Within spin-polarised G0W0@HSE06, triclinic Fe3Ta2Mo2O12 in #1 (start: HSE06) is found to have a height of the lowest empty d state above the conduction band bottom from one-shot GW on top of HSE06 of 0.00 eV.